At the r2SCAN level, TbCu4In in F-43m shows a free-carrier plasma frequency of 0.97 eV, an rms Fermi velocity ⟨v_F²⟩^(1/2) of 3.83 ×10⁵ m/s and a product of electrical resistivity ρ and carrier mean free path λ of 248 ×10⁻¹⁶ Ω m². According to r2SCAN, Ni8Sn in I4/mmm has a free-carrier plasma frequency of 5.11 eV, an rms Fermi velocity ⟨v_F²⟩^(1/2) of 3.39 ×10⁵ m/s, a product of electrical resistivity ρ and carrier mean free path λ of 8.11 ×10⁻¹⁶ Ω m², a smallest principal plasma frequency of 5.09 eV, a plasma frequency along the direction where it is highest of 5.12 eV and a product of bulk resistivity and mean free path (ρ0λ) along the optimal axis of 7.66 ×10⁻¹⁶ Ω m².